| Compound | Symmetry | Theory | Result |
|---|---|---|---|
| Ti5Si3B | P63/mcm, hexagonal | r²SCAN | mean Bader charge (Ti) 1.27 e; mean Bader charge (Si) -1.62 e; mean Bader charge (B) -1.50 e |
| TmNa3Si2O7 | P63, hexagonal | r²SCAN | mean Bader charge (Na) 0.88 e; mean Bader charge (Tm) 2.25 e; mean Bader charge (Si) 3.31 e; mean Bader charge (O) -1.65 e |
| Ru5Si3 | P63/mcm | r²SCAN | mean Bader charge (Ru) -0.45 e; mean Bader charge (Si) 0.76 e |
| LiCaCeCl6 | P-31c | r²SCAN+U | mean Bader charge (Li) 0.92 e; mean Bader charge (Ca) 1.63 e; mean Bader charge (Ce) 2.12 e; mean Bader charge (Cl) -0.78 e |
| TaSb3S8 | R-3m, rhombohedral | r²SCAN+rVV10 | mean Bader charge (Ta) 2.11 e; mean Bader charge (Sb) 1.45 e; mean Bader charge (S) -0.81 e |
| In3Zr2Mg3 | Pmmm, orthorhombic | r²SCAN | mean Bader charge (Mg) 1.34 e; mean Bader charge (Zr) 0.37 e; mean Bader charge (In) -1.59 e |
| VPbNaO5 | C2/c, monoclinic | r²SCAN | mean Bader charge (Na) 0.91 e; mean Bader charge (Pb) 2.23 e; mean Bader charge (V) 2.27 e; mean Bader charge (O) -1.08 e |
| Ga3PdBa3 | Cmcm, orthorhombic | r²SCAN | mean Bader charge (Ba) 1.06 e; mean Bader charge (Pd) -1.03 e; mean Bader charge (Ga) -0.72 e |
| MgMnVP2O8F2 | P1, triclinic | r²SCAN+U | mean Bader charge (Mg) 1.78 e; mean Bader charge (Mn) 1.97 e; mean Bader charge (V) 2.07 e; mean Bader charge (P) 3.89 e; mean Bader charge (O) -1.51 e; mean Bader charge (F) -0.77 e |
| Mg4Ca8Ba | I4/mmm, tetragonal | r²SCAN | mean Bader charge (Ba) 0.95 e; mean Bader charge (Ca) 0.90 e; mean Bader charge (Mg) -2.01 e |
| V2NbSrO8 | P-3m1, trigonal | r²SCAN+U | mean Bader charge (Sr) 1.70 e; mean Bader charge (Nb) 2.81 e; mean Bader charge (V) 2.24 e; mean Bader charge (O) -1.12 e |
| C16H14ClNO4 | P-1, triclinic | r²SCAN+rVV10 | mean Bader charge (C) 0.33 e; mean Bader charge (H) 0.06 e; mean Bader charge (O) -1.18 e; mean Bader charge (N) -1.26 e; mean Bader charge (Cl) -0.15 e |
| GaPt4Mg5 | P4/mmm, tetragonal | r²SCAN | mean Bader charge (Mg) 1.62 e; mean Bader charge (Pt) -1.75 e; mean Bader charge (Ga) -1.10 e |
| Cr2GaInO6 | R3, rhombohedral | r²SCAN+U | mean Bader charge (In) 1.96 e; mean Bader charge (Ga) 1.99 e; mean Bader charge (Cr) 1.88 e; mean Bader charge (O) -1.28 e |
| TiK2I4Cl2 | C2/m, monoclinic | r²SCAN+rVV10 | mean Bader charge (K) 0.86 e; mean Bader charge (Ti) 1.88 e; mean Bader charge (I) -0.57 e; mean Bader charge (Cl) -0.66 e |
| Ba2ZnSnS5 | Cmc21 | r²SCAN+rVV10 | mean Bader charge (Ba) 1.49 e; mean Bader charge (Zn) 0.92 e; mean Bader charge (Sn) 1.67 e; mean Bader charge (S) -1.11 e |
| C13H9ClN4OS | P-1 | r²SCAN+rVV10 | mean Bader charge (C) 0.33 e; mean Bader charge (H) 0.10 e; mean Bader charge (O) -1.13 e; mean Bader charge (N) -1.02 e; mean Bader charge (S) 0.30 e; mean Bader charge (Cl) -0.25 e |
| Be2BO3Br | R-3c, rhombohedral | r²SCAN | mean Bader charge (Be) 1.76 e; mean Bader charge (B) 2.44 e; mean Bader charge (O) -1.71 e; mean Bader charge (Br) -0.83 e |
| NiBa | P63/mmc, hexagonal | r²SCAN+rVV10 | mean Bader charge (Ba) 0.75 e; mean Bader charge (Ni) -0.73 e |
| AgRh2Mg2Sc5 | P4/mbm, tetragonal | r²SCAN | mean Bader charge (Sc) 1.36 e; mean Bader charge (Mg) 0.62 e; mean Bader charge (Rh) -3.04 e; mean Bader charge (Ag) -1.95 e |
| VPd14Sn | P4/mmm | r²SCAN | mean Bader charge (V) 1.30 e; mean Bader charge (Pd) -0.16 e; mean Bader charge (Sn) 0.95 e |
| Ac4AgO7 | C2/m | r²SCAN | mean Bader charge (Ag) 0.76 e; mean Bader charge (Ac) 2.22 e; mean Bader charge (O) -1.38 e |
| BaCu2HfSe4 | I222 | r²SCAN+rVV10 | mean Bader charge (Ba) 1.50 e; mean Bader charge (Cu) 0.30 e; mean Bader charge (Hf) 1.99 e; mean Bader charge (Se) -1.02 e |
| C6H9N3O2 | P21 | r²SCAN+rVV10 | mean Bader charge (C) 0.66 e; mean Bader charge (H) 0.27 e; mean Bader charge (O) -1.29 e; mean Bader charge (N) -1.28 e |
| AuAg3F8 | C222, orthorhombic | r²SCAN | mean Bader charge (Ag) 1.11 e; mean Bader charge (Au) 1.54 e; mean Bader charge (F) -0.61 e |
| IrF6 | Pnma | r²SCAN+rVV10 | mean Bader charge (Ir) 2.80 e; mean Bader charge (F) -0.47 e |
| GdMo2Al4 | I4/mmm | r²SCAN | mean Bader charge (Gd) 1.33 e; mean Bader charge (Mo) -0.83 e; mean Bader charge (Al) 0.08 e |
| SrPdIn | C2/m | r²SCAN | mean Bader charge (Sr) 1.36 e; mean Bader charge (Pd) -1.01 e; mean Bader charge (In) -0.35 e |
| FePbKOF6 | C2/m, monoclinic | r²SCAN+U | mean Bader charge (K) 0.90 e; mean Bader charge (Pb) 1.64 e; mean Bader charge (Fe) 2.13 e; mean Bader charge (O) -0.01 e; mean Bader charge (F) -0.78 e |
| Sc2WRu5Si2 | P4/mbm | r²SCAN | mean Bader charge (Sc) 1.65 e; mean Bader charge (W) 0.78 e; mean Bader charge (Ru) -1.05 e; mean Bader charge (Si) 0.58 e |
| Ca6GaGe2 | Immm | r²SCAN | mean Bader charge (Ca) 1.22 e; mean Bader charge (Ga) -2.50 e; mean Bader charge (Ge) -2.15 e |
| C7H7CoNO6 | C2/c | r²SCAN+rVV10 | mean Bader charge (N) -1.33 e; mean Bader charge (H) 0.42 e; mean Bader charge (Co) 1.42 e; mean Bader charge (C) 0.64 e; mean Bader charge (O) -1.25 e |